Calculated properties

- intermetallic Ti<sub>4</sub>PdAg<sub>3</sub> [P4/mmm]: MACE-MPA-0 (machine-learned potential) lowest optical phonon at the zone centre (negative if imaginary) 56.21 cm⁻¹
- CdO [R3m], +2% uniaxial strain along [0001], other dimensions held: PBEsol lowest optical phonon at the zone centre (negative if imaginary) 45.80 cm⁻¹